DFT results

LaTi2Si2N in I4/mmm was studied in DFT (r2SCAN), where its mass per unit volume equals 4.800 g cm⁻³, its average nearest-neighbor distance equals 2.190 Å, its a-axis lattice constant equals 3.938 Å, its length of lattice vector c equals 13.60 Å and its average Ti-site bond length (4 nearest neighbors) equals 2.581 Å.

Within r2SCAN+rVV10 shifted to the HSE06 gap, KPSe5Ti in C2/m is found to have a calculated optical absorption onset relative to E_g of 0.14 eV, a photon energy at which the direct absorption coefficient reaches 10 μm⁻¹ of 2.05 eV and an ideal solar cell efficiency for a 0.5 μm thick absorber with direct absorption only of 24.0 %.

a B2 RhSc(110) slab in Pm-3m (terminated by RhSc over RhSc) was studied in DFT (r2SCAN), where its E_vac − E_F equals 3.98 eV.

Within DFT (r2SCAN), La4Ag3Si in P4/mmm is found to have a La 5d orbital occupancy per atom of 2.2, a La 5d-band center vs. E_F (occupied states) of -1.85 eV, a La 4f orbital occupancy per atom of 0.2, a La 4f-band center vs. E_F (occupied states) of -1.33 eV, an Ag 4d orbital occupancy per atom of 9.7 and an Ag 4d-band center vs. E_F (occupied states) of -4.99 eV.

Within r2SCAN+rVV10, I4/mmm In(001) on F-43m AlP(110) (remark: this method failed a lab check: work of separation) is found to have an interfacial work of separation of 0.86 J m⁻².

BaMn2O8V2 in I41/acd was studied in r2SCAN+U, where its magnetic moment per atom equals 0.00 μ_B/atom.

Within r2SCAN+U, B6Ba7CrO18 in P-1 (temp. 300 K) is found to have a phonon frequency below which 50% of the heat is carried for a grain size of 100 nm of 43 cm⁻¹ and a phonon frequency below which 90% of the heat is carried for a grain size of 100 nm of 151 cm⁻¹.

Within DFT (r2SCAN), YSc3Ni4 in R-3m is found to have a stiffness coefficient c11 of 167 GPa, a stiffness coefficient c12 of 74.5 GPa, a stiffness coefficient c13 of 85.2 GPa, a stiffness coefficient c33 of 88.5 GPa, a stiffness coefficient c44 of 49.3 GPa and a stiffness coefficient c14 of 1.3 GPa.

Ni9WZn2 in P4/mmm was studied in DFT (r2SCAN), where its W-site V_zz equals 1.77 ×10²¹ V/m², its EFG asymmetry parameter η at the W site equals 0.00, its Zn-site V_zz equals 0.36 ×10²¹ V/m², its EFG asymmetry parameter η at the Zn site equals 0.00, its Zn NQCC (absolute value) equals 1.07 MHz and its max. NQR freq. (Zn) equals 0.320 MHz.

The (100) surface plane of FePt (iron platinum) in C2/m (17.3 Å slab) was studied in DFT (r2SCAN), where its specific surface energy equals 1.84 J m⁻².

Within r2SCAN+U, Cr2F6In in C2 (temp. 300 K) is found to have an upper cut-off frequency enclosing 50% of the integrated spectral thermal conductivity κ(ω) of 41 cm⁻¹ and an upper cut-off frequency enclosing 90% of the integrated spectral thermal conductivity κ(ω) of 240 cm⁻¹.

Within r2SCAN shifted to the HSE06 gap, O4ScY in Cm is found to have an index of refraction along b at a wavelength of 589 nm of 1.93, a n (λ = 589 nm, E at 29° to c) of 1.93 and a n (λ = 589 nm, E at 23° to a) of 2.10.

CuSb3 in R-3m was studied in r2SCAN+rVV10, where its mass per unit volume equals 7.50 g cm⁻³, its decomposition energy (negative if stable) equals 123 meV/atom, its atomisation energy per atom equals 3.01 eV/atom and its Fermi-level density of states equals 0.46 per eV per atom.

Y2Pd5Cu2Zn in P4/mbm was studied in DFT (r2SCAN), where its absorptive part of the interband relative permittivity at 3 eV equals 10 and its absorptive part of the interband relative permittivity at 5 eV equals 7.1.

Within DFT (r2SCAN), the (112) surface plane of Pd2Si (palladium silicide) in I4/mmm is found to have an E_vac − E_F of 4.84 eV. In experiments on Pd2Si (P-62m), the work function is 5.1 eV.

Within HSE06 + spin-orbit coupling, hole-type charge carriers in Ga2MgS2Se2 in R-3m is found to have a Seebeck coefficient S at room temperature and doping concentration 1e+18 cm⁻³ of 621 μV/K, a Seebeck coefficient S at room temperature and doping concentration 1e+19 cm⁻³ of 425 μV/K, a Seebeck coefficient S at room temperature and doping concentration 1e+20 cm⁻³ of 247 μV/K and a Seebeck coefficient S at room temperature and doping concentration 1e+21 cm⁻³ of 96 μV/K.

P3Re in Pnma was studied in r2SCAN shifted to the HSE06 gap, where its n_∞ equals 4.43, its ion-clamped dielectric constant equals 19.6, its real refractive index (589 nm) equals 4.26, its optical birefringence (λ → ∞) equals 0.531, its optical anisotropy Δn (589 nm) equals 0.718 and its photon energy at which the direct absorption coefficient reaches 1 μm⁻¹ equals 0.58 eV.

Hole-type charge carriers in ferruccite (sodium fluoborate) was studied in HSE06 + spin-orbit coupling (remark: The holes are so heavy that they may hop rather than move in bands, which the calculation assumes), where its Seebeck coefficient S at T = 900 K and doping concentration 1e+18 cm⁻³ equals 922 μV/K, its Seebeck coefficient S at T = 900 K and doping concentration 1e+19 cm⁻³ equals 724 μV/K, its Seebeck coefficient S at T = 900 K and doping concentration 1e+20 cm⁻³ equals 525 μV/K and its Seebeck coefficient S at T = 900 K and doping concentration 1e+21 cm⁻³ equals 327 μV/K.

Within DFT (r2SCAN), Cu2FeNi5 in I4/mmm is found to have an average QTAIM atomic volume of Fe of 10.0 Å^3, an average QTAIM atomic volume of Ni of 11.0 Å^3 and an average QTAIM atomic volume of Cu of 11.0 Å^3.

Au2CaMgSb2 in Pm was studied in DFT (r2SCAN), where its maximum ρλ over the transport axes equals 238 ×10⁻¹⁶ Ω m².

Within r2SCAN with HSE06 band edges, S on Cl's site in Ba(NO3)Cl in Pnma is found to have a N_unpaired (q = +3) of 0.00, a N_unpaired (q = +2) of 1, a N_unpaired (q = +1) of 0.00, a N_unpaired (q = 0) of 1 and a N_unpaired (q = -1) of 0.00.

Within rev-vdW-DF2, an atomically thin sheet of PtSe2 (platinum diselenide) in R-3m (2-layer) is found to have a cleavage energy E_cl of 0.31 J m⁻².

Within PBEsol+DMFT at 600 K with a fixed double counting, Hf5CoSn3 in P63/mcm is found to have a magnetic-ion character at the poorer band edge in DMFT, set to 0 if gapless or if a wide band determines the gap of 0.00 %.

PRhSe in P213 was studied in PET-OMat-S (machine-learned potential), where its lowest optical-branch frequency at the BZ center (negative for an imaginary mode) equals 142.8 cm⁻¹.